compound & symmetry & case & method & remark & energy separation of unfilled surface states below the conduction-band bottom [eV] & azimuthally averaged tensile surface stress [N/m] \\
\hline
2H-silicon carbide & - & (11$\bar{2}$0) face, outermost layer SiC, subsurface SiC & r²SCAN & - & 0.67 & -1.6 \\
pyrite-type palladium(II) fluoride & - & (111) face, outermost layer 3 F, subsurface F & r²SCAN & - & 0.65 & 1.8 \\
C$_{9}$H$_{7}$NaO$_{7}$ & P$\bar{1}$ & (010) face, outermost layer H, subsurface O & r²SCAN+rVV10 & - & 0.24 & 0.3 \\
BaSm$_{2}$CoO$_{5}$ & Immm & (100) face, outermost layer BaSm$_{2}$CoO$_{5}$, subsurface BaSm$_{2}$CoO$_{5}$ & r²SCAN+U & 4f levels left out & 0.22 & 1.3 \\
LaIrO3 & Pnma & (010) surface, ending in half a plane of Ir over O & r²SCAN & - & 1.01 & 0.6 \\